First-principles data

With DFT-r2SCAN, we obtain for TiAlKO4 [P6_3] a unit cell volume of 228.9 Å³ and a number of formula units Z of 2.